Simulation summary

Formula	Space group	Theory	Result
α-cristobalite-like CO2	P41212	MACE-MPA-0 (machine-learned potential)	cell volume V 96.54 Å³; number of atoms in the cell 12; volume per atom 8.045 Å³
Ni5B3	I4/mcm, no. 140	DFT-r2SCAN	cell volume V (32 atoms) 269.8 Å³
Zn8GaGe7N16	P1, no. 1	DFT-r2SCAN	cell volume V (32 atoms) 364.2 Å³
PbHgTe2	P-4m2, no. 115	DFT-PBEsol	cell volume V 161.5 Å³; number of formula units Z 1; volume per atom 40.38 Å³
YCdPSe	P3m1	r2SCAN+rVV10	cell volume V 100.5 Å³; number of formula units Z 1
B2 MgY	Pm-3m	DFT (LDA)	cell volume V 50.76 Å³; number of atoms in the cell 2
Al7C3N3	P63mc, no. 186	DFT-r2SCAN	cell volume V 288.3 Å³; number of formula units Z 2
LuAsP4	P21/m	r2SCAN+rVV10	cell volume V (Z = 2) 240.6 Å³
CsCu2NbS4	P2221, no. 17	r2SCAN+rVV10	cell volume V 438.6 Å³; number of formula units Z 2; volume per atom 27.41 Å³
Ce2NiBi4	P-4m2	r2SCAN+rVV10	cell volume V 195.9 Å³; number of formula units Z 1; volume per atom 27.99 Å³
Sc2SeS	P63/mmc, no. 194	DFT-PBEsol	cell volume V (8 atoms) 145.9 Å³
CoInSn2	Immm, no. 71	DFT-r2SCAN	cell volume V (32 atoms) 682.9 Å³
LiTlHgF4	P21/m, no. 11	r2SCAN+rVV10	cell volume V (14 atoms) 212.5 Å³
MgTi2O4	I41/a	r2SCAN+U+rVV10	cell volume V (28 atoms) 312.2 Å³; volume per atom 11.15 Å³
HfNBr	Pmmn	DFT-PBE	cell volume V (6 atoms) 145.6 Å³
LiMnGe	F-43m, no. 216	DFT-r2SCAN	cell volume V (12 atoms) 215.2 Å³